Formula; Space group; Theory; Mean Bader charge on yttrium atoms [e]; Mean Bader charge on gold atoms [e]; Mean Bader charge on zinc atoms [e]; Mean Bader charge on aluminum atoms [e]
tetragonal Y2Au4Zn3Al; P-4m2; r2SCAN meta-GGA; 1.83; -1.46; 0.19; 1.62